r2SCAN gives ordered TiGe0.5Si0.5 (P21/m, #11) a color coordinate L* of 75, an a* of 0.00, a colour coordinate b* of 6 and a C*ab of 6.

r2SCAN gives Ge2Sc3Zn4 (P-62m, #189) a color coordinate L* of 78, an a* of -2, a colour coordinate b* of -1 and a C*ab of 2.